DFT results

At the r2SCAN+U level, TiV$_5$(PO$_4$)$_6$ (P1, No. 1) shows an energy above hull of 32 meV/atom and a density of 3.34 g/cm³.
At the r2SCAN meta-GGA level, CaLaRu$_4$P$_4$ (Cmmm, No. 65) shows a density of states within about 0.4 eV of the Fermi level of 0.373 states/eV per atom, a highest zone-centre vibration of the computed cell of 399.2 cm⁻¹ and an energy of mixing from CaRu2P2 and LaRu2P2 in the I4/mmm structure of 6.359 meV/atom.
At the r2SCAN with HSE06 band edges level, a lanthanum-for-calcium substitution in okayamalite (Ca$_2$SiB$_2$O$_7$) (growth conditions most conducive to defect formation) shows a formation energy with Fermi level at valence band top (charge +1) of -3.30 eV, a formation energy with Fermi level at valence band top (charge 0) of 3.19 eV, a formation energy with Fermi level at valence band top (charge -1) of 9.06 eV, a formation energy with Fermi level at valence band top (charge -2) of 16.16 eV and a formation energy with Fermi level at valence band top (charge -3) of 22.75 eV.
According to HSE06 hybrid DFT, a random alloy of Ge$_{0.333}$Si$_{2.667}$N$_4$ (P6$_3$/m, No. 176) has a calculated band gap of 5.6 eV.
At the r2SCAN meta-GGA level, amorphous Mo$_{0.46}$B$_{0.34}$Al$_{0.2}$ alloy (remark: a learned potential made the glass) shows a density of 7.135 g/cm³, a mean coordination of 11.324, a mean bond length of 2.581 Å and a formation energy of -0.090 eV/atom.
According to r2SCAN meta-GGA, TiFeRhAl (F$\bar{4}$3m, No. 216) has an electron Frohlich coupling of 0.155, an electron polaron binding of 6.6 meV, an electron polaron mass of 0.76 m_e, a hole Frohlich coupling of 0.107, a hole polaron binding of 4.5 meV and a hole polaron mass of 0.37 m_e.
According to HSE06+D3, zinc-blende Ge$_{0.5}$Si$_{0.5}$ has an energy of formation of 0.0 eV/atom.
According to HSE06 + SOC, BiInS$_2$ (R$\bar{3}$m, No. 166) has a undoped conductivity over relaxation time (a, 300 K) of 450 ×10¹⁸ per Ω m s, a undoped conductivity over relaxation time (a, 600 K) of 450 ×10¹⁸ per Ω m s and a undoped conductivity over relaxation time (a, 900 K) of 450 ×10¹⁸ per Ω m s.
According to DFT (PBEsol), Rh$_2$Ge (Fm$\bar{3}$m, No. 225) has a shear modulus of 40 GPa and a Young's modulus of 113 GPa.
At the r2SCAN meta-GGA level, Zr$_6$FeCu (I4/mmm, No. 139) shows an elastic constant (C11) of 159 GPa, an elastic constant (C12) of 88.9 GPa, an elastic constant (C13) of 79.3 GPa, an elastic constant (C33) of 145 GPa, an elastic constant (C44) of 52.8 GPa and an elastic constant (C66) of 57.5 GPa.
According to r2SCAN+rVV10, a-Hf$_{0.64}$Sr$_{0.36}$O$_{1.64}$ (remark: a learned potential made the glass; this method failed its lab check; its conductivities tend to be low) has a Allen-Feldman thermal conductivity (100 K) of 0.386 W/(m K), a Allen-Feldman thermal conductivity (150 K) of 0.506 W/(m K), a Allen-Feldman thermal conductivity (200 K) of 0.592 W/(m K), a Allen-Feldman thermal conductivity (250 K) of 0.653 W/(m K), a Allen-Feldman thermal conductivity (400 K) of 0.747 W/(m K) and a Allen-Feldman thermal conductivity (500 K) of 0.775 W/(m K).
According to r2SCAN meta-GGA, Ti$_2$Cr (Cmcm, No. 63) (uniaxial strain ε = +2.4% along [010]) has a density of states within about 0.2 eV of the Fermi level of 1.409 states/eV per atom, an energy relative to the unstrained cell of 3.676 meV/atom and a uniaxial stress, positive in tension of 2.924 GPa.